Calculated properties

Crystal  Symmetry  Functional  Unit cell volume (8 atoms) [Å³]
YGaAl$_2$N$_4$  #111  DFT-LDA  96.82